Simulation summary

r2SCAN run on Th₄C₃N (R3̄m) finished: magnetic moment = 0.00 μB per formula unit
r2SCAN+D4 run on Ga₄P₃SCl (Pmn2₁) finished: magnetic moment per formula unit = 0.00 μB
r2SCAN run on Y2Zn3Si (Pmc21) finished: net magnetic moment = 0.00 μB per formula unit
r2SCAN run on Mg₂NiIr₅B₂ (P4/mbm) (remark: the magnetic order is undecided) finished: net moment per formula unit = 0.00 μB
r2SCAN run on MgScTa₂N₄ (P3̄m1) finished: net magnetic moment = 0.00 μB/formula unit
r2SCAN run on Fe₃GeAl₂ (P4/mmm) (remark: doubtful: it relaxed to a cell whose proportions differ from the given one's by over 8%; another spin order may be lower) finished: magnetic moment per formula unit = 6.27 μB
r2SCAN run on Zr₃O₃N₂ (Cmcm) finished: total spin moment = 0.00 μB/formula unit
HSE06 run on FeNbO₄ (Cc) finished: total magnetic moment = 0.00 μB/formula unit
r2SCAN run on WCoNi (Imm2) finished: total magnetic moment per formula unit = 0.00 μB
PBEsol run on NiV2O6 (C2/m) (remark: other calculations of this phase find no net moment) finished: net moment = 2.00 μB/formula unit
r2SCAN run on Li3Al2 (R-3m) finished: total spin moment per formula unit = 0.00 μB
rev-vdW-DF2 run on BiCrS₂Br₂ (Pmm2) (remark: another spin order may be lower) finished: magnetic moment = 3.0 μB per formula unit